With DFT-r2SCAN, we obtain for KP2N3F2 in P-31m a D_calc of 2.59 g/cm^3 and a cohesive energy E_c of 4.46 eV/atom.
With DFT-r2SCAN, we obtain for Rb2ThF6 in P-62m a D_calc of 5.50 g/cm^3 and a cohesive energy E_c of 5.29 eV/atom.
Calculations on TlTaS2 in P-6m2 with r²SCAN, for the best-conducting or the mean polarisation yield a lowest plasmon excitation energy (polarization-averaged or polarized along the best-conducting direction) of 1.63 eV.
Calculations on Lu3Fe2Si3 in Cmcm (double counting: fixed, kelvin: 600) with PBEsol+DMFT at 600 K with a fixed double counting, paramagnetic yield an energy gap from paramagnetic DMFT of 0.0 eV, an effective mass enhancement from dynamical mean-field theory of 1.4, a γ per formula unit (DMFT) of 12.4 mJ/(mol K²), a largest long-time local moment (z component, paramagnetic DMFT) of 0.5 μ_B and a max. local √⟨m_z²⟩ (DMFT) of 1.86 μ_B.
Calculations on Heusler LuPd2In with DFT-r2SCAN yield a D_calc of 11.29 g/cm^3, a decomposition energy (negative if stable) of -50 meV atom⁻¹, a cohesive energy E_c of 4.62 eV/atom and a N(E_F) of 0.43 per eV per atom.
With DFT-r2SCAN, we obtain for Ca2PtRhO6 in C2/m a D_calc of 7.00 g/cm^3, a decomposition energy (negative if stable) of 0 meV atom⁻¹ and a cohesive energy E_c of 5.09 eV/atom.
With DFT-r2SCAN, we obtain for BeZnSe2 in R3m (+1.5% biaxial strain in the (0001) plane) a conduction-band effective mass of 0.17 mₑ.
Calculations on Cd2ZnS3 in I-4m2 with DFT-PBEsol yield a single-crystal elastic constant C33 of 86.27 GPa, a single-crystal elastic constant C44 of 29.81 GPa, an isotropic Poisson ratio (VRH) of 0.356, an isotropic aggregate V_P of 4.499 km s⁻¹, a polycrystalline transverse sound velocity of 2.130 km s⁻¹ and a Debye temperature from elastic wave velocities of 251.5 K.
Calculations on NaNCO in R3m with vdW-DF2 yield a conduction-band effective mass of 0.60 mₑ.
With DFT-r2SCAN, we obtain for RbLiSiO3 in Cc a D_calc of 3.39 g/cm^3, a decomposition energy (negative if stable) of 24 meV atom⁻¹ and a cohesive energy E_c of 5.18 eV/atom.
Calculations on Sr2La2Cu3O10 in I4/mmm with DFT-r2SCAN yield a magnetization M of 0.0 μ_B/atom.
Calculations on Sb3AsO2S4 in P1 with DFT-r2SCAN yield an electronic contribution to the dielectric constant from r2SCAN of 7.31.
With r²SCAN+rVV10, we obtain for Li5Al6F4 in P-3m1 a ΔE_f of -1.7 eV/atom.
Calculations on the W2P3 (100) surface in C2/m with RPBE yield an E_ads(H) from RPBE of -0.34 eV, an E_ads(S) from RPBE of -0.28 eV and a hydrogen adsorption energy minus sulfur adsorption energy calculated with the RPBE functional of -0.06 eV.
With DFT-r2SCAN, we obtain for CuSb2Te2I in P-3m1 a magnetization M of 0.0 μ_B/atom.
With HSE03, we obtain for Sb2AlP2As in P3m1 a calculated band gap of 0.6 eV.
With DFT-HSE06, we obtain for NiBr4 in P-3m1 a calculated E_g^dir of 1.64 eV.
As measured, MgSiO3 (enstatite, Pbca) has a band gap of 8.8 eV (300 K, normal-incidence specular reflectance). Calculations on bridgmanite (MgSiO3) with PBE+D3(BJ) yield a calculated band gap of 6.1 eV.
With DFT-r2SCAN, we obtain for glaserite-type K3ScV2O8 a magnetization M of 0.0 μ_B/atom.
Calculations on PdIn4 in Im-3m with DFT-r2SCAN yield a D_calc of 7.50 g/cm^3, a decomposition energy (negative if stable) of 116 meV atom⁻¹, a cohesive energy E_c of 2.93 eV/atom and a N(E_F) of 0.47 per eV per atom.
With GFN1-xTB (tight binding), we obtain for omega-Ti (at 12 GPa) a softest optical mode frequency at q = 0 (negative if unstable) of -79.09 cm^-1.
Calculations on ZnSiO3 in Ibam with DFT-PBEsol yield a harmonic average of the effective mass of holes over crystal directions of 1.577 mₑ.
Calculations on TaRuRhAl in P4mm with PET-OMat-S (machine-learned potential) yield a softest optical mode frequency at q = 0 (negative if unstable) of 117.5 cm^-1.
Calculations on ClO2F in Cm with r²SCAN+rVV10 yield a calculated E_g^dir of 3.26 eV.